DFT results

Ba₅FeAl₈ [C2/m, no. 12]; PBE; net magnetisation per formula unit: 0.00 μ_B
TlInPaBr6 [P-31c]; r2SCAN+rVV10; magnetic moment per formula unit: 1.00 μB
Fe₅Si₃ [I4/mcm, no. 140]; r²SCAN; net magnetic moment: 0.00 μB/formula unit
Fe₃GaB [Pm3̄m, no. 221]; r²SCAN (remark: another spin order may be lower); net magnetic moment: 6.04 μB/formula unit
CaPb2MgO6 [Pmn21]; r²SCAN; magnetic moment: 0.00 μB/formula unit
CsNbN₂ [Fd3̄m, no. 227]; r²SCAN; magnetic moment: 0.00 μB/formula unit
L12 Ni₃Fe [Pm3̄m, no. 221]; SCAN; magnetic moment: 5.30 μB per formula unit
LiBaIrH6 [F-43m]; r²SCAN; net magnetisation per formula unit: 0.00 μ_B
LaNi2ZnAl4 [Immm]; PBEsol; total spin moment: 0.00 μB per formula unit
Ba2Al3BS8 [Pm]; r²SCAN; total spin moment per formula unit: 0.00 μB
GdPt [Pnma, no. 62]; LAK; magnetic moment per formula unit: 7.4 μB
As₃OS₅I [P1̄, no. 2]; r2SCAN+D4; magnetic moment per formula unit: 0.00 μB
MnF5 [P21]; r2SCAN+U+rVV10; total magnetic moment per formula unit: 2.00 μB
HgZn₂NpO₆ [P1̄, no. 2]; r²SCAN; total moment μ_tot: 0.00 μB per formula unit
KCr₃O₆ [P2/m, no. 10]; r2SCAN+U; total magnetic moment per formula unit: 7.0 μB
Cu7O8 [P-1]; r2SCAN+rVV10; net magnetisation per formula unit: 1.10 μ_B